Simulation summary

Compound  Space group  Method  Unit-cell volume [Å³]  Number of formula units Z
SiAl6  C2/m  GGA-PBEsol  221.5  2